HSE06 gives monoclinic Ag₂NiBr₆ (P2₁/c) a computed bandgap of 0.32 eV.
HSE06 predicts that rhombohedral K₂InBiCl₆ (R3) has a computed bandgap of 3.08 eV.
HSE06 predicts that monoclinic C₁₂H₁₆N₂O₄ (P2₁/c) has a computed bandgap of 4.37 eV.
r²SCAN predicts that hexagonal SrPdCu₄ (P-6m2) has a computed bandgap of 0.00 eV.